Computed values

Co₃B₂ (Pnma); r2SCAN meta-GGA; unit cell volume: 171.0 Å³; number of atoms in the cell: 20
Zn₄CdS₄Se (Cm); r2SCAN meta-GGA; volume of the unit cell: 424.8 Å³; number of formula units Z: 2
VCr₂N₃ (P6̄m2); DFT-LDA; unit cell volume: 46.94 Å³; number of atoms in the cell: 6
M'-type LuTaO₄; DFT (PBE); volume of the unit cell (Z = 2): 147.0 Å³